Calculated properties

Within r2SCAN, LiN (lithium nitride) in Immm, No. 71 is found to have a formation energy of -0.38 eV per atom.